Computed values

Sc₆Os₆Ge₃SiB₂ (P-6, #174), (11-22) surface | r²SCAN | surface energy σ 2.16 J m-2
InAl₃Te₆ (P3₁, #144), (10-11) surface | r²SCAN | surface energy σ 0.35 J m-2
InAl3As2Sb2 (R3m), (11-20) surface, 4.3 Å film | MACE-MPA-0+D3(BJ) (machine-learned potential) | surface energy σ 0.64 J m-2
Cd₂SeS (I-42d, #122), (103) surface | r²SCAN | surface energy σ 0.58 J m-2